DFT results

| crystal | space group | method | result |
|---|---|---|---|
| orthorhombic Ba1 In3 Pd2 | Cmcm | anisotropic Eliashberg theory in r²SCAN | anisotropic Eliashberg Tc (r2SCAN, with any spin-orbit correction) 0.8 K |
| calcium metagermanate perovskite | Pnma | DFT-HSE06 | calculated smallest direct gap 3.96 eV; calculated E_gap with SO coupling 3.89 eV |
| Y3RhPt2InSn2 | Amm2 | DFT-r2SCAN | Sn 5p PDOS per atom integrated over occupied states 2.8; occupied Sn 5p band center relative to the Fermi level -2.97 eV |
| MoMn2B4 | Immm | DFT-r2SCAN | total magnetic moment per atom 0.61 μB/atom |